r2SCAN+SOC run on LaUAs2 (P4/mmm, #123) (remark: doubtful: it includes the strain energy of another functional's geometry) finished: E_mix (ref. UAs and LaAs, both Fm-3m) = 112.5 meV atom⁻¹